First-principles data

compound & symmetry & theory & O K-edge linear dichroism [Mb] & Bethe-Salpeter exciton binding energy E$_b$ of the first O 1s absorption peak [eV] \\
\hline
LiOH & #198 & BSE on r²SCAN & 0.000 & 2.5 \\